ZnAl₂Se₄ in P-42m, No. 111 by LDA+U -> conventional cell volume 157.7 Å³, number of formula units Z 1
MgCu₂Ga₃ in Immm, No. 71 by DFT-r2SCAN -> conventional cell volume 372.7 Å³, number of formula units Z 4, volume per atom 15.53 Å³
NaMg₂TcN₄ in Pmn2₁, No. 31 by DFT-r2SCAN -> conventional cell volume (16 atoms) 216.3 Å³
InPS₄ in I-4, No. 82 by DFT-r2SCAN -> conventional cell volume (Z = 2) 300.4 Å³, volume per atom 25.03 Å³
AlCo2Ag in P4/mmm by DFT (LDA) -> conventional cell volume 48.62 Å³, number of formula units Z 1
SbOBr in P4/nmm, No. 129 by DFT-HSE06 (remark: doubtful: it relaxed to a cell whose proportions differ from the given one's by over 8%) -> conventional cell volume 133.4 Å³, number of atoms in the cell 6
Sc2SSeTe in R3m by DFT (LDA) -> conventional cell volume (hexagonal axes, Z = 3) 356.9 Å³
Ba₃Mo₂As₄ in Cm, No. 8 by DFT-r2SCAN -> conventional cell volume 1632 Å³, number of atoms in the cell 54
MgCuO₂ in P2₁/m, No. 11 by DFT-r2SCAN -> conventional cell volume 157.3 Å³, number of formula units Z 4, volume per atom 9.833 Å³
Li₂MgSnCl₆ in R3, No. 146 by DFT-r2SCAN -> conventional cell volume (hexagonal axes, 30 atoms) 671.4 Å³, volume per atom 22.38 Å³
Ba3HfSe5 in C2/c by DFT-r2SCAN -> conventional cell volume (108 atoms) 3406 Å³
IrAgCu₂Al₄ in Cmm2, No. 35 by DFT-r2SCAN -> conventional cell volume 223.2 Å³, number of formula units Z 2
LiTlHfF₆ in P312, No. 149 by PET-OMat-S (machine-learned potential) -> conventional cell volume 160.1 Å³, number of atoms in the cell 9, volume per atom 17.79 Å³
TaRh₂CuAl₈ in Cmmm, No. 65 by MACE-MPA-0 (machine-learned potential) -> conventional cell volume (Z = 2) 426.3 Å³, volume per atom 17.76 Å³
NaTiSe₂ in C2/c, No. 15 by DFT-r2SCAN -> conventional cell volume 375.1 Å³, number of atoms in the cell 16
SrCaNb2O6 in P4/mmm by DFT-PBE -> conventional cell volume 132.0 Å³, number of formula units Z 1
SrPb₂TeO₆ in Fm-3m, No. 225 by DFT-r2SCAN -> conventional cell volume (40 atoms) 610.2 Å³
Mn₅Si₃ in P6₃/mcm, No. 193 by DFT-PBEsol -> conventional cell volume (16 atoms) 175.6 Å³, volume per atom 10.97 Å³
BiSb₃SeTe₅ in Cm, No. 8 by PET-MAD-S 1.6+D3(BJ) (machine-learned potential) -> conventional cell volume 649.8 Å³, number of atoms in the cell 20
Rb₂CO₃ in P2₁/c, No. 14 by MACE-MPA-0 (a learned potential that was trained on PBE), at its own relaxed structure and not DFT's -> conventional cell volume 462.5 Å³, number of formula units Z 4
HfNbCSb in P6₃mc, No. 186 by DFT (LDA) -> conventional cell volume 128.2 Å³, number of formula units Z 2, volume per atom 16.02 Å³
Mn₇CuN₂ in P4/mmm, No. 123 by SevenNet-l3i5 (machine-learned potential) -> conventional cell volume (Z = 1) 106.6 Å³
Ta₄Co₂N in Fd-3m, No. 227 by DFT-r2SCAN -> conventional cell volume 1541 Å³, number of atoms in the cell 112, volume per atom 13.76 Å³
VNbO₄ in C2/m, No. 12 by DFT-PBEsol -> conventional cell volume (Z = 4) 298.2 Å³, volume per atom 12.42 Å³